Simulation summary

formula	symmetry	method	remark	n type limit below conduction band [eV]
Rb₂GeS₃	C2/m	r2SCAN+rVV10 with HSE06 band edges	only lower bounds	0.26